Calculated properties

Compound; Space group; System; Method; Remark; Result
Rb2MnCr2Se6; C2/m; -; r2SCAN+rVV10; -; "shortest Mn–Se bond length 2.50 Å; shortest Cr–Se bond length 2.54 Å; shortest Rb–Se bond length 3.36 Å"
Hf3AuN; Pm-3m; -2% biaxial strain in the (110) plane; r2SCAN+D3(BJ)-ATM; -; theoretical E_gap 0.00 eV
SrCu5Au7; Imm2; -; r2SCAN; -; cell volume per atom 16.5 A^3/atom
Tb2MgGe2; P4/mbm; electrons; r2SCAN + SOC; The undoped crystal's own electrons and holes change the coefficient by 10 μV/K or more up to 10²¹ per cm³ at 300 K, up to 10²¹ at 600 K and up to 10²¹ at 900 K, and the second set's often at heavier doping and lower temperature too. Those values, of which some even have their sign reversed, hang on the overlap, and on giving electrons and holes the same relaxation time. r2SCAN can close a real gap. In the DFT code and without spin-orbit coupling, HSE06 gives these bands no gap; "thermoelectric power (TEP) at 600 K with doping of 1e+18 per cubic centimetre 5 μV K⁻¹; thermoelectric power (TEP) at 600 K with doping of 1e+19 per cubic centimetre 5 μV K⁻¹; thermoelectric power (TEP) at 600 K with doping of 1e+20 per cubic centimetre 5 μV K⁻¹; thermoelectric power (TEP) at 600 K with doping of 1e+21 per cubic centimetre 5 μV K⁻¹"
zinc-blende ZnS; -; Sb interstitial migration, +1 charge state; HSE06; this method missed its lab check; migration energy E_m for 3D transport 0.83 eV
TaMnFeSn; F-43m; temperature: 600 K; r2SCAN; -; "100 × F_cubic/F_harmonic at classical thermal displacements 19; four-phonon share of heat-carrying phonon scattering in per cent 7; 100 × κ_C/(κ_P + κ_C) 3"
ZrAuGe2; I4/mmm; -; r2SCAN; -; bulk elastic modulus 123 GPa
V2O3(SeO3)2; P2_1/c; -; r2SCAN+rVV10; -; "average partial charge on vanadium by Bader partitioning 2.31 e; average partial charge on selenium by Bader partitioning 2.19 e; average partial charge on oxygen by Bader partitioning -1.00 e"
LaOSe; Cmce; -; HSE06 + SOC; -; intrinsic electrical conductivity divided by the relaxation time at 900 K 0.0057 ×10¹⁸ per Ω m s
YAsO4; I41/a; on the lattice of ScAsO4; GW (G0W0@HSE06); -; theoretical minimum direct band gap 8.360 eV
C9H12N6OS; P-1; -; r2SCAN+rVV10; -; "nitrogen 2p occupation number per atom 3.7; centroid of the occupied N 2p PDOS (E_VBM = 0) -5.29 eV; sulfur 3p occupation number per atom 4.0; centroid of the occupied S 3p PDOS (E_VBM = 0) -3.24 eV"
La3NiAlS7; P6_3; -; HSE06; -; theoretical direct band gap 3.08 eV